Within r²SCAN+rVV10, orthorhombic LaBa₃Se₄ (No. 65) (remark: metallic, and in good metals electrons carry most of the heat) is found to have a bulk over shear modulus of 1.78, a longitudinal sound speed of 3.97 km/s, a transverse sound speed of 2.25 km/s, a mean sound speed of 2.50 km/s, a Debye temperature of 231 K and a minimum lattice thermal conductivity of 0.45 W/(m K).

Within r²SCAN, BaAuIn6 (P4/mmm) (remark: metallic, and in good metals electrons carry most of the heat) is found to have a bulk over shear modulus of 2.39, a longitudinal sound speed of 3.15 km/s, a transverse sound speed of 1.63 km/s, a mean sound speed of 1.82 km/s, a Debye temperature of 180 K and a minimum lattice thermal conductivity of 0.39 W/(m K).

orthorhombic RbC₂N₂I₃ (No. 59) was studied in r²SCAN+rVV10, where its bulk over shear modulus equals 2.40, its longitudinal sound speed equals 2.17 km/s, its transverse sound speed equals 1.13 km/s, its mean sound speed equals 1.26 km/s, its Debye temperature equals 122 K and its minimum lattice thermal conductivity equals 0.26 W/(m K).

telluronevskite (Bi₃TeSe₂) was studied in r²SCAN+rVV10 (remark: metallic, and in good metals electrons carry most of the heat), where its bulk over shear modulus equals 1.82, its longitudinal sound speed equals 2.78 km/s, its transverse sound speed equals 1.56 km/s, its mean sound speed equals 1.74 km/s, its Debye temperature equals 164 K and its minimum lattice thermal conductivity equals 0.33 W/(m K).

Within r²SCAN, rhombohedral V₂SrBa₂O₈ (No. 160) is found to have a bulk over shear modulus of 2.60, a longitudinal sound speed of 5.01 km/s, a transverse sound speed of 2.52 km/s, a mean sound speed of 2.83 km/s, a Debye temperature of 340 K and a minimum lattice thermal conductivity of 0.91 W/(m K).

Within r²SCAN+U, orthorhombic Fe₂AgSr₃O₈ (No. 25) (remark: metallic, and in good metals electrons carry most of the heat) is found to have a bulk over shear modulus of 2.11, a longitudinal sound speed of 6.22 km/s, a transverse sound speed of 3.35 km/s, a mean sound speed of 3.74 km/s, a Debye temperature of 476 K and a minimum lattice thermal conductivity of 1.3 W/(m K).

Within r²SCAN, perovskite-type Rh₃TbB (remark: metallic, and in good metals electrons carry most of the heat) is found to have a bulk over shear modulus of 2.11, a longitudinal sound speed of 5.41 km/s, a transverse sound speed of 2.91 km/s, a mean sound speed of 3.25 km/s, a Debye temperature of 397 K and a minimum lattice thermal conductivity of 1.0 W/(m K).

tetragonal La₂CaAs₂ (No. 127) was studied in r²SCAN+rVV10 (remark: metallic, and in good metals electrons carry most of the heat), where its bulk over shear modulus equals 1.54, its longitudinal sound speed equals 4.54 km/s, its transverse sound speed equals 2.68 km/s, its mean sound speed equals 2.97 km/s, its Debye temperature equals 292 K and its minimum lattice thermal conductivity equals 0.60 W/(m K).

hardystonite (ZnCa₂Si₂O₇) was studied in r²SCAN, where its bulk over shear modulus equals 2.52, its longitudinal sound speed equals 6.69 km/s, its transverse sound speed equals 3.41 km/s, its mean sound speed equals 3.82 km/s, its Debye temperature equals 487 K and its minimum lattice thermal conductivity equals 1.4 W/(m K).

hexagonal CoAgS₂ (No. 194) was studied in r²SCAN, where its bulk over shear modulus equals 3.00, its longitudinal sound speed equals 5.09 km/s, its transverse sound speed equals 2.45 km/s, its mean sound speed equals 2.75 km/s, its Debye temperature equals 318 K and its minimum lattice thermal conductivity equals 0.84 W/(m K).

Within r²SCAN, orthorhombic Zn₉Rh₂Y₃ (No. 71) (remark: metallic, and in good metals electrons carry most of the heat) is found to have a bulk over shear modulus of 2.62, a longitudinal sound speed of 4.47 km/s, a transverse sound speed of 2.25 km/s, a mean sound speed of 2.52 km/s, a Debye temperature of 291 K and a minimum lattice thermal conductivity of 0.75 W/(m K).

Within r²SCAN, rhombohedral Ni₉Mg₂Ca (No. 166) (remark: metallic, and in good metals electrons carry most of the heat) is found to have a bulk over shear modulus of 2.00, a longitudinal sound speed of 5.90 km/s, a transverse sound speed of 3.23 km/s, a mean sound speed of 3.60 km/s, a Debye temperature of 456 K and a minimum lattice thermal conductivity of 1.2 W/(m K).

trigonal BaTiO₃ (BTO) (No. 164) was studied in r²SCAN, where its bulk over shear modulus equals 1.89, its longitudinal sound speed equals 6.59 km/s, its transverse sound speed equals 3.67 km/s, its mean sound speed equals 4.09 km/s, its Debye temperature equals 514 K and its minimum lattice thermal conductivity equals 1.4 W/(m K). As measured, BaTiO3 (P4mm) has a longitudinal speed of sound of 5.5 km/s (sample density 5.6 g/cm3) and a transverse speed of sound of 3160 m/s (298 K, poled ceramic, constant D (piezoelectrically stiffened)).

rhombohedral SnZn₃Sc₄ (No. 166) was studied in r²SCAN (remark: metallic, and in good metals electrons carry most of the heat), where its bulk over shear modulus equals 1.88, its longitudinal sound speed equals 5.08 km/s, its transverse sound speed equals 2.83 km/s, its mean sound speed equals 3.16 km/s, its Debye temperature equals 349 K and its minimum lattice thermal conductivity equals 0.83 W/(m K).

Within r²SCAN, tetragonal In₆MgCa (No. 123) (remark: metallic, and in good metals electrons carry most of the heat) is found to have a bulk over shear modulus of 3.82, a longitudinal sound speed of 3.05 km/s, a transverse sound speed of 1.34 km/s, a mean sound speed of 1.52 km/s, a Debye temperature of 154 K and a minimum lattice thermal conductivity of 0.37 W/(m K).

cubic BiCa₃P (No. 221) was studied in r²SCAN+rVV10, where its bulk over shear modulus equals 1.34, its longitudinal sound speed equals 4.62 km/s, its transverse sound speed equals 2.83 km/s, its mean sound speed equals 3.12 km/s, its Debye temperature equals 295 K and its minimum lattice thermal conductivity equals 0.58 W/(m K).

Within r²SCAN, La2Ir2CuSi3 (Amm2) (remark: metallic, and in good metals electrons carry most of the heat) is found to have a bulk over shear modulus of 1.60, a longitudinal sound speed of 5.18 km/s, a transverse sound speed of 3.03 km/s, a mean sound speed of 3.36 km/s, a Debye temperature of 376 K and a minimum lattice thermal conductivity of 0.88 W/(m K).

tetragonal IrFe₂Hf₃ (No. 123) was studied in r²SCAN (remark: metallic, and in good metals electrons carry most of the heat), where its bulk over shear modulus equals 2.33, its longitudinal sound speed equals 4.38 km/s, its transverse sound speed equals 2.29 km/s, its mean sound speed equals 2.56 km/s, its Debye temperature equals 301 K and its minimum lattice thermal conductivity equals 0.78 W/(m K).

tetragonal ordered Hf₁.₅Zr₀.₅Ag (No. 99) was studied in r²SCAN (remark: metallic, and in good metals electrons carry most of the heat), where its bulk over shear modulus equals 2.19, its longitudinal sound speed equals 4.08 km/s, its transverse sound speed equals 2.17 km/s, its mean sound speed equals 2.43 km/s, its Debye temperature equals 263 K and its minimum lattice thermal conductivity equals 0.62 W/(m K).

Ti6TaBi (Amm2) was studied in r²SCAN (remark: metallic, and in good metals electrons carry most of the heat), where its bulk over shear modulus equals 2.75, its longitudinal sound speed equals 4.63 km/s, its transverse sound speed equals 2.29 km/s, its mean sound speed equals 2.57 km/s, its Debye temperature equals 290 K and its minimum lattice thermal conductivity equals 0.74 W/(m K).

Within r²SCAN, tetragonal GaBe₂CuSe₄ (No. 121) is found to have a bulk over shear modulus of 1.78, a longitudinal sound speed of 5.14 km/s, a transverse sound speed of 2.91 km/s, a mean sound speed of 3.23 km/s, a Debye temperature of 358 K and a minimum lattice thermal conductivity of 0.84 W/(m K).

Ba3Sr8Ca (P-31m) was studied in r²SCAN (remark: metallic, and in good metals electrons carry most of the heat), where its bulk over shear modulus equals 1.78, its longitudinal sound speed equals 2.65 km/s, its transverse sound speed equals 1.50 km/s, its mean sound speed equals 1.67 km/s, its Debye temperature equals 129 K and its minimum lattice thermal conductivity equals 0.21 W/(m K).

Within r²SCAN, trigonal RhPtBaO₆ (No. 149) is found to have a bulk over shear modulus of 2.81, a longitudinal sound speed of 4.74 km/s, a transverse sound speed of 2.33 km/s, a mean sound speed of 2.61 km/s, a Debye temperature of 314 K and a minimum lattice thermal conductivity of 0.85 W/(m K).

Within r²SCAN, hexagonal Sn₂In₃AuCa₃ (No. 189) (remark: metallic, and in good metals electrons carry most of the heat) is found to have a bulk over shear modulus of 1.57, a longitudinal sound speed of 3.86 km/s, a transverse sound speed of 2.27 km/s, a mean sound speed of 2.51 km/s, a Debye temperature of 253 K and a minimum lattice thermal conductivity of 0.53 W/(m K).

Within r²SCAN, cubic AuCu₄Sc (No. 216) (remark: metallic, and in good metals electrons carry most of the heat) is found to have a bulk over shear modulus of 2.65, a longitudinal sound speed of 4.68 km/s, a transverse sound speed of 2.34 km/s, a mean sound speed of 2.63 km/s, a Debye temperature of 327 K and a minimum lattice thermal conductivity of 0.91 W/(m K).

Within r²SCAN, monoclinic VMn₃Mg₂S₈ (No. 12) is found to have a bulk over shear modulus of 2.85, a longitudinal sound speed of 5.79 km/s, a transverse sound speed of 2.83 km/s, a mean sound speed of 3.18 km/s, a Debye temperature of 352 K and a minimum lattice thermal conductivity of 0.88 W/(m K).

monoclinic MgCuYTe₃ (No. 11) was studied in r²SCAN+rVV10, where its bulk over shear modulus equals 2.00, its longitudinal sound speed equals 3.62 km/s, its transverse sound speed equals 1.98 km/s, its mean sound speed equals 2.21 km/s, its Debye temperature equals 221 K and its minimum lattice thermal conductivity equals 0.48 W/(m K).

Within r²SCAN, tetragonal Al₂NiCo (No. 123) (remark: metallic, and in good metals electrons carry most of the heat) is found to have a bulk over shear modulus of 1.69, a longitudinal sound speed of 7.20 km/s, a transverse sound speed of 4.14 km/s, a mean sound speed of 4.60 km/s, a Debye temperature of 604 K and a minimum lattice thermal conductivity of 1.7 W/(m K).

Within r²SCAN, monoclinic Cu₃PSe₃S (No. 8) is found to have a bulk over shear modulus of 2.40, a longitudinal sound speed of 4.76 km/s, a transverse sound speed of 2.46 km/s, a mean sound speed of 2.76 km/s, a Debye temperature of 305 K and a minimum lattice thermal conductivity of 0.74 W/(m K).

Within r²SCAN+rVV10, monoclinic GaCd₂AgSe₄ (No. 8) is found to have a bulk over shear modulus of 3.62, a longitudinal sound speed of 3.53 km/s, a transverse sound speed of 1.59 km/s, a mean sound speed of 1.79 km/s, a Debye temperature of 179 K and a minimum lattice thermal conductivity of 0.42 W/(m K).

monoclinic TaZr₂S₆ (No. 12) was studied in r²SCAN+rVV10 (remark: metallic, and in good metals electrons carry most of the heat), where its bulk over shear modulus equals 1.45, its longitudinal sound speed equals 4.08 km/s, its transverse sound speed equals 2.45 km/s, its mean sound speed equals 2.71 km/s, its Debye temperature equals 290 K and its minimum lattice thermal conductivity equals 0.64 W/(m K).

Within r²SCAN, tetragonal SrLaGaO₄ (strontium lanthanum gallate) (No. 107) is found to have a bulk over shear modulus of 1.96, a longitudinal sound speed of 6.37 km/s, a transverse sound speed of 3.51 km/s, a mean sound speed of 3.91 km/s, a Debye temperature of 491 K and a minimum lattice thermal conductivity of 1.3 W/(m K).